First-principles data

Mo2MnO7 (space group #148) | r²SCAN+U | crystallographic density Dx 3.04 g cm⁻³
RbBr3 (space group #166) | r²SCAN+rVV10 | atomic volume 33.3 Å^3/atom
Ta4Pd2O13 (space group #2) | r²SCAN | theoretical E_gap 0.00 eV
AlCuRhTi (space group #99) | MACE-MPA-0 (machine-learned potential) | bulk elastic modulus 153 GPa
Sn2ZrHfS8 (space group #12), under uniaxial strain of -0.5% in the [010] direction | r²SCAN | reciprocal of the direction-averaged inverse hole effective mass 0.715 m_e | E(ε) − E(0) 0.161 meV/atom | uniaxial stress (+ tensile, − compressive) -0.373 GPa
SrRaSb (space group #129) | r²SCAN+rVV10 | formation enthalpy -0.99 eV/atom
rock-salt ScSb (space group #225) | PBEsol | DOS within ~0.2 eV of EF 0.185 states/eV per atom | average electron speed at the Fermi level 6.807 10⁵ m/s | VRH shear modulus G 37.00 GPa | aggregate Young's modulus Y (VRH) 94.84 GPa | elastic tensor component C11 170.3 GPa | elastic tensor component C12 23.41 GPa
KSnP (space group P3m1) | HSEsol | formation enthalpy -0.38 eV/atom